Simulation summary

PBE predicts that BaBeAs2 in P21/m has an atomic volume of 23.3 Å^3/atom. LDA gives NbMnAs in Pnma a density of 9.03 g/cm³ and a DOS at the Fermi level of 0.75 per eV per atom.